CaZr(PO4)2 (space group #62) was studied in HSE, where its theoretical energy gap equals 6.31 eV.
Within r²SCAN, CaNiAl4 (space group #63) is found to have a dip position in the reflection spectrum of 540 nm and a R at the reflectance dip of 57 %.
BiBO3 (space group #167) was studied in r2SCAN shifted to the HSE06 gap, where its ordinary-ray index of refraction at a wavelength of 589 nm equals 2.18 and its index of refraction along c at a wavelength of 589 nm equals 2.11.
Within PET-OMAD-S (machine-learned potential), Zr3WN6 (space group #36) is found to have a wavenumber of the lowest-lying optical phonon at the Brillouin zone centre (negative if imaginary) of 86.39 cm^-1.